DFT results

1. orthorhombic SnSbAs (space group Imm2): r²SCAN+rVV10 states at Fermi level with spin-orbit coupling 0.29 per eV per atom
2. cubic HfTiNb₂ (space group F-43m): r2SCAN meta-GGA states at Fermi level with spin-orbit coupling 1.20 per eV per atom, cohesive energy with spin-orbit coupling 5.78 eV/atom
3. Cs5ThSe4 (space group C2/m): r²SCAN+rVV10 states at Fermi level with spin-orbit coupling 0.19 per eV per atom
4. rhombohedral MgAu₆Zn₁₂ (space group R-3): r2SCAN meta-GGA states at Fermi level with spin-orbit coupling 0.24 per eV per atom
5. monoclinic Ni₈Ir₂Ga (space group C2/m): r2SCAN meta-GGA states at Fermi level with spin-orbit coupling 1.06 per eV per atom
6. tetragonal SrTiPt₂Al (space group I-4m2): r2SCAN meta-GGA states at Fermi level with spin-orbit coupling 0.88 per eV per atom
7. tetragonal AgCu₂SbSe₄ (space group I-42m): r2SCAN meta-GGA states at Fermi level with spin-orbit coupling 0.04 per eV per atom
8. orthorhombic Ti₆WRh₅ (space group Cmmm): r2SCAN meta-GGA states at Fermi level with spin-orbit coupling 0.92 per eV per atom, cohesive energy with spin-orbit coupling 5.85 eV/atom